orthorhombic CsCeZnTe3 in Cmcm, orthorhombic; r2SCAN+rVV10; calculated smallest direct band-gap energy Eg,dir: 1.05 eV; calculated band gap including spin-orbit coupling: 1.00 eV
KTaB2O6 in Pmn21; GW (G0W0 from r2SCAN); calculated smallest direct band-gap energy Eg,dir: 6.72 eV; Z_VBM: 0.77; quasiparticle weight at the conduction band minimum: 0.82; calculated band gap including spin-orbit coupling: 6.31 eV; calculated direct band gap with SOC: 6.66 eV